- Rh-Cu-Zn compound Rh3CuZn2 (#65), (010) facet, 6.3 Å thick film: HSE06 density of states within about 0.2 eV of the Fermi level 0.481 states/eV per atom
- CeAgAs2 (cerium silver arsenide) (#129), (100) facet, 4.0 Å thick film: PBEsol+SOC density of states within about 0.2 eV of the Fermi level 1.780 states/eV per atom, largest spin moment on one atom 0.558 μB, largest orbital moment on one atom, in size 0.669 μB
- CaRh3SnGe (calcium rhodium tin germanide) (#187): LDA (remark: doubtful) density of states within about 0.2 eV of the Fermi level 0.351 states/eV per atom
- Hf2Zr2CN (#65), (100) facet, 15.1 Å thick film: r2SCAN+SOC density of states within about 0.2 eV of the Fermi level 0.568 states/eV per atom
- LiCaZnF6 (P312): r2SCAN (remark: doubtful: a missing or small moment may come from starting with too little spin, or none) density of states within about 0.2 eV of the Fermi level 1.045 states/eV per atom
- Sr3C (strontium carbide) (#67), at 0.5 GPa: PBEsol density of states within about 0.2 eV of the Fermi level 1.087 states/eV per atom
- Ti2ZrMoC4 (titanium zirconium molybdenum carbide) (#12): rMS-RPBEl density of states within about 0.2 eV of the Fermi level 0.334 states/eV per atom
- Sc2HfO (scandium hafnium oxide) (#65): r2SCAN density of states within about 0.2 eV of the Fermi level 0.728 states/eV per atom, mean Fermi velocity 3.371 10⁵ m/s, Drude plasma energy (mean over directions) 3.822 eV, resistivity times mean free path, ρλ (mean over directions) 13.36 10⁻¹⁶ Ω m²